Simulation summary

With r2SCAN+SOC, we obtain for HfZrTiNi3PdAs4 in Pm (remark: The undoped crystal's own electrons and holes change the coefficient by 10 μV/K or more up to 10²⁰ per cm³ at 300 K, up to 10²¹ at 600 K and up to 10²¹ at 900 K, and the second set's often at heavier doping and lower temperature too. Those values, of which some even have their sign reversed, hang on the overlap, and on giving electrons and holes the same relaxation time. r2SCAN can close a real gap. HSE06 gives these bands no gap) an electrical conductivity per relaxation time σ/τ of the undoped material at 300 K of 14 ×10¹⁸ per Ω m s, an electrical conductivity per relaxation time σ/τ of the undoped material at 600 K of 18 ×10¹⁸ per Ω m s and an electrical conductivity per relaxation time σ/τ of the undoped material at 900 K of 23 ×10¹⁸ per Ω m s.
Calculations on FeRuP4 in P2/m with r2SCAN+SOC (remark: The undoped crystal's own electrons and holes change the coefficient by 10 μV/K or more up to 10¹⁹ per cm³ at 600 K and up to 10²⁰ at 900 K, and the second set's often at heavier doping and lower temperature too. Those values hang on the gap, and on giving electrons and holes the same relaxation time. r2SCAN usually makes a gap too narrow. HSE06 gives these bands a gap of 1.11 eV) yield a σ/τ (no doping, third principal direction, T = 300 K) of 0.00023 ×10¹⁸ per Ω m s, a σ/τ (no doping, third principal direction, T = 600 K) of 0.080 ×10¹⁸ per Ω m s and a σ/τ (no doping, third principal direction, T = 900 K) of 0.72 ×10¹⁸ per Ω m s.
Calculations on Ge₂TeS in P2₁/m with r2SCAN+SOC (remark: The undoped crystal's own electrons and holes change the coefficient by 10 μV/K or more up to 10¹⁸ per cm³ at 600 K and up to 10¹⁹ at 900 K, and the second set's often at heavier doping and lower temperature too. Those values hang on the gap, and on giving electrons and holes the same relaxation time. r2SCAN usually makes a gap too narrow. HSE06 gives these bands a gap of 0.83 eV) yield a σ/τ (no doping, third principal direction, T = 300 K) of 9e-06 ×10¹⁸ per Ω m s, a σ/τ (no doping, third principal direction, T = 600 K) of 0.0080 ×10¹⁸ per Ω m s and a σ/τ (no doping, third principal direction, T = 900 K) of 0.12 ×10¹⁸ per Ω m s.
With HSE06+SOC, we obtain for Ba2TeSe3 in Immm a relaxation-time-normalized electrical conductivity of the undoped crystal parallel to the c axis at 300 K of 0.66 ×10¹⁸ per Ω m s, a relaxation-time-normalized electrical conductivity of the undoped crystal parallel to the c axis at 600 K of 0.67 ×10¹⁸ per Ω m s and a relaxation-time-normalized electrical conductivity of the undoped crystal parallel to the c axis at 900 K of 0.68 ×10¹⁸ per Ω m s.
Calculations on HfTe5 in Cmcm with HSE06+SOC yield a relaxation-time-normalized electrical conductivity of the undoped crystal parallel to the c axis at 300 K of 0.79 ×10¹⁸ per Ω m s, a relaxation-time-normalized electrical conductivity of the undoped crystal parallel to the c axis at 600 K of 5.7 ×10¹⁸ per Ω m s and a relaxation-time-normalized electrical conductivity of the undoped crystal parallel to the c axis at 900 K of 15 ×10¹⁸ per Ω m s.
With HSE06+SOC, we obtain for Fe2P-type Pt₂Ge in P-62m an electrical conductivity per relaxation time σ/τ of the undoped material at 300 K of 380 ×10¹⁸ per Ω m s, an electrical conductivity per relaxation time σ/τ of the undoped material at 600 K of 370 ×10¹⁸ per Ω m s and an electrical conductivity per relaxation time σ/τ of the undoped material at 900 K of 370 ×10¹⁸ per Ω m s.
With HSE06+SOC, we obtain for BiCaO₃ in R3 an undoped conductivity σ along lattice vector a divided by scattering time τ at 900 K of 0.00062 ×10¹⁸ per Ω m s and a relaxation-time-normalized electrical conductivity of the undoped crystal parallel to the c axis at 900 K of 0.00077 ×10¹⁸ per Ω m s.
With r2SCAN+SOC, we obtain for AuO in C2/c (remark: The undoped crystal's own electrons and holes change the coefficient by 10 μV/K or more up to 10²⁰ per cm³ at 300 K, up to 10²¹ at 600 K and up to 10²¹ at 900 K, and the second set's often at heavier doping and lower temperature too. Those values, of which some even have their sign reversed, hang on the overlap, and on giving electrons and holes the same relaxation time. r2SCAN can close a real gap. HSE06 gives these bands a gap of 0.08 eV) an electrical conductivity per relaxation time σ/τ of the undoped material at 300 K of 38 ×10¹⁸ per Ω m s, an electrical conductivity per relaxation time σ/τ of the undoped material at 600 K of 46 ×10¹⁸ per Ω m s and an electrical conductivity per relaxation time σ/τ of the undoped material at 900 K of 56 ×10¹⁸ per Ω m s.
With HSE06+SOC, we obtain for n = 2 Ruddlesden–Popper Hf₂Ba₃S₇ an undoped conductivity σ along lattice vector a divided by scattering time τ at 900 K of 0.0019 ×10¹⁸ per Ω m s and a relaxation-time-normalized electrical conductivity of the undoped crystal parallel to the c axis at 900 K of 0.00013 ×10¹⁸ per Ω m s.
Calculations on Ga₂Rh₂Sr in Fddd with r2SCAN+SOC (remark: The undoped crystal's own electrons and holes change the coefficient by 10 μV/K or more up to 10¹⁹ per cm³ at 300 K, up to 10²⁰ at 600 K and up to 10²¹ at 900 K, and the second set's often at heavier doping and lower temperature too. Those values, of which some even have their sign reversed, hang on the gap, and on giving electrons and holes the same relaxation time. HSE06 gives these bands a gap of 0.05 eV) yield a relaxation-time-normalized electrical conductivity of the undoped crystal parallel to the c axis at 300 K of 4.1 ×10¹⁸ per Ω m s, a relaxation-time-normalized electrical conductivity of the undoped crystal parallel to the c axis at 600 K of 19 ×10¹⁸ per Ω m s and a relaxation-time-normalized electrical conductivity of the undoped crystal parallel to the c axis at 900 K of 46 ×10¹⁸ per Ω m s.
With HSE06+SOC, we obtain for tetragonal silver(I,III) oxide an undoped conductivity σ along lattice vector a divided by scattering time τ at 600 K of 0.0020 ×10¹⁸ per Ω m s, an undoped conductivity σ along lattice vector a divided by scattering time τ at 900 K of 0.064 ×10¹⁸ per Ω m s, a relaxation-time-normalized electrical conductivity of the undoped crystal parallel to the c axis at 600 K of 0.0052 ×10¹⁸ per Ω m s and a relaxation-time-normalized electrical conductivity of the undoped crystal parallel to the c axis at 900 K of 0.16 ×10¹⁸ per Ω m s.
Calculations on SnRhS in P2₁/c with HSE06+SOC yield an electrical conductivity per relaxation time σ/τ of the undoped material at 300 K of 0.00017 ×10¹⁸ per Ω m s, an electrical conductivity per relaxation time σ/τ of the undoped material at 600 K of 0.080 ×10¹⁸ per Ω m s and an electrical conductivity per relaxation time σ/τ of the undoped material at 900 K of 0.79 ×10¹⁸ per Ω m s.